First-principles data

formula  space group  method  remark  result
K₂MnCl₅Br  No. 107  DFT (r2SCAN)  another spin order may be lower  net magnetic moment 3.00 μB/formula unit
MoOF  P3m1  r2SCAN+U+rVV10  -  net moment 0.00 μB/formula unit
pyrite cobalt disulfide  -  DFT-PBEsol  -  total magnetic moment 0.80 μB per formula unit
Sr₆MgPdHg₂  No. 71  DFT (r2SCAN)  -  magnetic moment per formula unit 0.00 μB
Cs₂NaMnH₆  No. 164  AM05  another spin order may be lower  net moment 2.0 μB/formula unit
KUH₂Cl₈  No. 2  r2SCAN+rVV10  -  total magnetic moment per formula unit 1.00 μB
SnMnO4  P21/c  optB88-vdW  -  total magnetic moment per formula unit 0.00 μB
HfV₂N₃  No. 12  DFT (r2SCAN)  -  magnetic moment 0.03 μB per formula unit
KMnGa₂As  No. 129  DFT (r2SCAN)  -  total spin moment 0.00 μB per formula unit
Fe3Co4Ga2  P-3m1  EV93  another spin order may be lower  net moment per formula unit 13.05 μB
Tl₂HgNpBr₈  No. 10  r2SCAN+U  -  magnetic moment 3.0 μB per formula unit
DyMoO₄Br  No. 2  DFT (r2SCAN)  4f moments left out  magnetic moment 0.00 μB/formula unit
BaThN₂  No. 194  DFT (r2SCAN)  -  magnetic moment per formula unit 0.00 μB
CuIn₂Si₂N₅  No. 57  DFT (r2SCAN)  -  magnetic moment 0.00 μB per formula unit
Ba2HgMoO6  I4/m  r2SCANh  -  magnetic moment per formula unit 0.00 μB
Fe2OS  R-3m  vdW-DF  not the ground state  magnetic moment 7.59 μB per formula unit
KBa₂I₅  No. 14  r2SCAN+rVV10  -  net magnetic moment 0.00 μB per formula unit
KSnSb  P63mc  DFT (r2SCAN)  -  magnetic moment 0.00 μB per formula unit
W₃₁N₄₈  No. 162  BEEF-vdW  -  net moment 0.00 μB/formula unit
Sc₂Co₃Al  No. 194  DFT (r2SCAN)  -  magnetic moment per formula unit 3.68 μB
Mn6GaSn  P4/mmm  DFT (r2SCAN)  not the ground state  net moment per formula unit 21.90 μB
Ta2OsIrSi2  Pmn21  DFT-PBE  -  total magnetic moment 0.00 μB per formula unit
CuNi₄₀IrTe₃₂  No. 6  DFT (r2SCAN)  the magnetic order is undecided  magnetic moment 4.83 μB per formula unit
lutetium chromite (LuCrO₃)  No. 161  r2SCAN+U  -  magnetic moment per formula unit 0.00 μB